Simulation summary

With r2SCAN+rVV10, we obtain for Cmcm InI(010) on Fm-3m PbSe(100) an ideal work of separation (W_sep) of 0.380 J m⁻², a shortest film–substrate distance of 3.39 Å and a dipole potential step across the interface of 0.0293 eV.
Calculations on BaN5NpTh2 (Immm) with DFT-HSE06 yield a calculated energy gap of 1.53 eV.